Calculated properties

Q: What does GGA-PBE give for the (100) surface of ordered Sn₀.₂₅Si₀.₇₅ (Fmm2) (H-terminated 8.1 Å slab)?
A: The surface ionisation energy is 4.75 eV.